Simulation summary

r²SCAN run on c-ZrO2 finished: unit cell volume (12 atoms) = 131.9 Å³, volume per atom = 10.99 Å³
HSE06 run on cubic Cr3Au in Pm-3n finished: unit cell volume (8 atoms) = 100.9 Å³
r2SCAN+rVV10 run on cubic perovskite CsYbF3 in Pm-3m finished: unit cell volume = 94.95 Å³, number of atoms in the cell = 5
HSE06 run on orthorhombic TiSi in Cmcm finished: unit cell volume (8 atoms) = 116.6 Å³
HSE06 run on orthorhombic CaAl2Se4 in Fddd finished: unit cell volume (224 atoms) = 5678 Å³
r2SCANh run on triclinic PdCd7P16 in P1 finished: unit cell volume (Z = 1) = 542.4 Å³
PBE+D3(BJ) run on monoclinic In3GaTeSe3 in Cm finished: unit cell volume = 471.4 Å³, number of formula units Z = 2
r²SCAN run on trigonal YbMgCdP2 in P3m1 finished: unit cell volume = 106.4 Å³, number of formula units Z = 1
r²SCAN run on rhombohedral KCa2PuO6 in R3 finished: unit cell volume (hexagonal axes, Z = 3) = 471.6 Å³
LDA run on tetragonal ZnAl2SnAs4 in I-42m finished: unit cell volume = 376.4 Å³, number of atoms in the cell = 16, volume per atom = 23.52 Å³
r²SCAN run on rhombohedral MgSi3S2 in R-3m finished: unit cell volume (hexagonal axes) = 718.9 Å³, number of atoms in the cell = 36, volume per atom = 19.97 Å³
PBEsol run on orthorhombic Fe2Co7Si3 in Immm finished: unit cell volume (Z = 2) = 254.2 Å³
PET-OMat-S (machine-learned potential) run on AuCl in P63/mmc finished: unit cell volume (4 atoms) = 128.3 Å³, volume per atom = 32.07 Å³
HSE06 run on K6Mg3As4S16 in I-43d finished: unit cell volume (116 atoms) = 3100 Å³
rev-vdW-DF2 run on monoclinic Hf2TiSnTe6S2 in P2/m finished: unit cell volume (Z = 1) = 344.7 Å³, volume per atom = 28.73 Å³
r2SCAN+D3 run on α-Mg3Sb2 finished: unit cell volume = 128.1 Å³, number of formula units Z = 1